Zn₂AgBO₄ [I4̄2m, no. 121] / r²SCAN with spin–orbit coupling (remark: The undoped crystal's own electrons and holes change the coefficient by 10 μV/K or more up to 10¹⁹ per cm³ at 900 K, and the second set's often at heavier doping and lower temperature too. Those values hang on the gap, and on giving electrons and holes the same relaxation time. r2SCAN usually makes a gap too narrow. HSE06 gives these bands a gap of 2.09 eV) / intrinsic electrical conductivity divided by the relaxation time at 600 K 0.0013 ×10¹⁸ per Ω m s / intrinsic electrical conductivity divided by the relaxation time at 900 K 0.045 ×10¹⁸ per Ω m s
Cu₂AgPSe₄ [I4̄2m, no. 121] / HSE06+D3 / calculated E_gap 1.53 eV
intermetallic TiTaAl₆ [P4/mmm, no. 123] / r²SCAN / Ti 3d orbital occupancy per atom 3.2 / occupied Ti 3d band centre relative to E_F -1.49 eV / Ta 5d orbital occupancy per atom 4.5 / occupied Ta 5d band centre relative to E_F -2.34 eV / Al 3p orbital occupancy per atom 2.2 / occupied Al 3p band centre relative to E_F -3.83 eV
P-4m2 CdZnTe2(112) [zincblende (110)] on Fm-3m ZrO2(110) / r²SCAN+rVV10 with HSE06 band edges / hole barrier from CdZnTe₂ into ZrO₂ 2.67 eV / electron barrier from ZrO₂ into CdZnTe₂ -0.80 eV
crystalline TiVN₂ electrode on HfSiO₄, with 4.5 interfacial O atoms per nm² / r²SCAN (remark: a learned potential made the glass) / separated-electrode WF 5.752 eV
MnH₂Te₂ [C2/m, no. 12] / r²SCAN+rVV10 / ω_p 2.80 eV / Fermi velocity v_F (rms) 5.51 ×10⁵ m/s / resistivity–mean free path product (ρλ) 38.6 ×10⁻¹⁶ Ω m² / ħω_p,min 0.22 eV / largest principal plasma frequency 3.44 eV / product of bulk resistivity and mean free path (ρ_0λ) along the optimal axis 25.6 ×10⁻¹⁶ Ω m²
Li₂MoBr₆ (lithium molybdenum bromide) [R3̄, no. 148] / r²SCAN+U+rVV10 / hole effective density of states (Nv) at room temperature 1.8e+20 cm⁻³ / valence-band separation E_v1 − E_v2 within the VBM spin channel 0.16 eV / energy distance to the opposite-spin VBM 0.24 eV
BaHfF6 [Cmme], interstitial F, in the growth that favours it most / r²SCAN with HSE06 band edges / formation energy with the Fermi level at midgap -0.57 eV
intermetallic LaNiAg [Cmcm, no. 63] / r²SCAN / mean atoms-in-molecules (AIM) charge on La 1.35 e / mean atoms-in-molecules (AIM) charge on Ni -0.82 e / mean atoms-in-molecules (AIM) charge on Ag -0.53 e
Ti₂AlC(0001) [P6₃/mmc]/Hf₃Ge(110) [P4₂/n] junction / r²SCAN+rVV10 / W_sep 3.85 J/m² / shortest nearest-neighbour distance across the interface 2.88 angstrom / work function difference (Ti₂AlC minus Hf₃Ge) 0.89 eV
La₂Ce₃YN₆ (lanthanum cerium yttrium nitride) [C2/m, no. 12] / r²SCAN / mean atoms-in-molecules (AIM) charge on La 1.70 e / mean atoms-in-molecules (AIM) charge on Ce 1.83 e / mean atoms-in-molecules (AIM) charge on Y 1.92 e / mean atoms-in-molecules (AIM) charge on N -1.80 e
intermetallic Y₂Ir₇ [R3̄m, no. 166], 193Ir Mössbauer spectrum / r²SCAN / average Mössbauer isomer shift (IS) referenced to iridium metal 0.86 mm/s
intermetallic PdCu₁₄Al [Amm2, no. 38] / r²SCAN / D(E_F) 0.29 per eV per atom
intermetallic V₂Ru₃In [P4/mmm, no. 123] / r²SCAN with spin–orbit coupling / MAE/V 0.085 MJ/m³ / magnetocrystalline energy 0.023 meV per magnetic atom / spin part of the magnetisation 0.09 T
AlP(110) [F4̄3m]/Ge(110) [Fd3̄m], lattice match 3 / r²SCAN+rVV10 (remark: this method missed its lab check) / hole barrier from AlP into Ge -1.70 eV / electron barrier from Ge into AlP -0.19 eV
Ge₃SSe₅ [P31m, no. 157], on the lattice of Pt3SSe5 / r²SCAN+D3(BJ) / elastic constant C33 52.41 GPa / elastic constant C44 16.69 GPa / ν_VRH 0.358
intermetallic Li₄CdAl₃ [P4̄m2, no. 115] / r²SCAN / ω_p 5.25 eV / Fermi velocity v_F (rms) 9.56 ×10⁵ m/s / resistivity–mean free path product (ρλ) 18.3 ×10⁻¹⁶ Ω m² / ħω_p,min 5.09 eV / largest principal plasma frequency 5.32 eV / product of bulk resistivity and mean free path (ρ_0λ) along the optimal axis 17.5 ×10⁻¹⁶ Ω m²
Ge2Sb4STe7 [Cm], neutral Te vacancy (site 3 of 7), 42-atom cell, from the pure elements / LDA (remark: doubtful: it includes the strain energy of another functional's geometry) / E_form 1.63 eV
C10H22Cl2N2O4 [P-1] / r²SCAN+rVV10 / electron DOS mass m_de 3.3 mₑ / 300 K effective density of conduction-band states N_C 1.5e+20 cm⁻³ / energy of the next conduction band above the lowest one 0.09 eV / effective mass (holes) 8.8 mₑ / DOS effective mass m*_DOS (holes) 10 mₑ / hole effective density of states (Nv) at room temperature 8.4e+20 cm⁻³
BaAl₂C₂ (barium aluminum carbide) [P3̄m1, no. 164] / r²SCAN / B_0 111 GPa
InGaSe₃ (indium gallium selenide) [Cmc2₁, no. 36] / r²SCAN+D3(BJ) / effective mass of electrons 0.15 mₑ
WHoO₄Cl [C2/m, no. 12], holes / HSE06 / Seebeck coefficient at room temperature and a carrier concentration of 1e+18 cm⁻³ 716 uV/K / Seebeck coefficient at room temperature and a carrier concentration of 1e+19 cm⁻³ 518 uV/K / Seebeck coefficient at room temperature and a carrier concentration of 1e+20 cm⁻³ 318 uV/K / Seebeck coefficient at room temperature and a carrier concentration of 1e+21 cm⁻³ 108 uV/K
Na₃SrNp₂S₆ (sodium strontium neptunium sulfide) [C2/m, no. 12] / r²SCAN / nearest-neighbour bond length d(Np–S) 2.69 angstrom / nearest-neighbour bond length d(Na–S) 2.87 angstrom / nearest-neighbour bond length d(Sr–S) 2.94 angstrom
amorphous Y43Zr43Hf14 oxide / r²SCAN+rVV10 (remark: a learned potential made the glass; this method failed its lab check; its conductivities tend to be low) / Allen–Feldman κ at 100 K 0.477 W/(m K) / Allen–Feldman κ at 150 K 0.668 W/(m K) / Allen–Feldman κ at 200 K 0.801 W/(m K) / Allen–Feldman κ at 250 K 0.892 W/(m K) / Allen–Feldman κ at 400 K 1.03 W/(m K) / Allen–Feldman κ at 500 K 1.07 W/(m K)